Simulation summary

compound; space group; system; functional; remark; result
Si₂S; Cmcm, no. 63; pressurized to 2 GPa; vdW-DF-C09; without LO-TO splitting; highest Γ-point phonon frequency 559 cm-1
BaTi₁₀S₁₆; P1̄, no. 2; -; r2SCAN meta-GGA; -; formation energy from the elements -1.71 eV per atom
Nb₄WC₂N₃; P6̄m2, no. 187; hafnium replacing tungsten (HfW), 1 out of 4; PET-MAD-S 1.6 (machine-learned potential); -; substitution energy -3.28 eV
MgNdCo₂P₂; P3̄m1, no. 164; -; BEEF-vdW; -; volume 15.5 Å^3/atom
POFCl₂; P2₁/c, no. 14; pressurized to 6 GPa; DD-RSH-CAM; -; computed band gap 9.51 eV
AgP₂F₁₂; P1̄, no. 2; atomically thin sheet, layer count 1; r2SCAN+D3(BJ); -; cleavage energy 0.18 J/m²
Cmc21 Si2N2O(110) on Pbca HfO2(010); -; -; r2SCAN+rVV10 with HSE06 band edges; -; "hole barrier from the film into the substrate 0.95 eV; electron barrier from the substrate into the film 1.59 eV"
rutile GeO₂; -; manganese replacing germanium (MnGe); HSE06 hybrid DFT; -; "(0/-) thermodynamic transition level above the valence band edge 2.53 eV; (0/-) thermodynamic transition level below the conduction band edge 1.21 eV"